Simulation summary

[r2SCAN meta-GGA] L21 InMnNi2: mean phonon frequency = 166 cm⁻¹, Debye temp. (from avg. phonon frequency) = 318 K, zero-point vibrational energy (ZPVE) = 30.8 meV per atom, isochoric specific heat capacity (298 K) = 0.328 J/(g K)
[r2SCAN meta-GGA] amorphous Si57C43 at 2.589 g/cm³ (remark: a learned potential made the glass): static dielectric constant ε_0 = 16.894
[GGA-PBEsol] In2ZnY3 (No. 123), (2 1 3) surface: surface energy γ = 1.2 J/m2
[HSE06 hybrid DFT] 2H-MoSe2 (No. 194), Mo-on-Se antisite defect (remark: The perfect crystal gains by a distortion that a defect or a carrier set off in another calculation, so it is probably unstable at 0 K, and these numbers are for the undistorted form): charge-state transition level (0/1+) referenced to the VBM = 0.45 eV, donor ionization energy (0/1+) = 1.02 eV, acceptor ionization energy (1-/0) = 0.97 eV, charge-state transition level (1-/0) under the CBM = 0.51 eV
[r2SCAN shifted to the HSE06 gap] MoZrBaN4 (No. 11): calculated blueshift of the absorption onset from the bandgap = 0.06 eV, E_onset (direct absorption, α = 10/μm) = 3.60 eV, α at 589 nm (direct transitions only) = 0.00 per μm, photovoltaic efficiency limit of a 0.5 μm film from direct optical transitions = 7.3 %
[MS-B86bl] Zr5RuN5 (No. 12) (remark: doubtful: it includes the strain energy of another functional's geometry): formation energy from the elements = -1.1 eV per atom
[r2SCAN+rVV10] PaTe2I2 (No. 12): magnetic moment = 0.0 μ_B/atom
[HSE06 hybrid DFT] Ga4B6O15 (No. 146): ε_∞ = 2.71, refractive index = 1.64, linear birefringence = 0.062, reflectance in the transparent region below the gap = 0.059, electronic polarizability volume = 23.1 Å³ per formula unit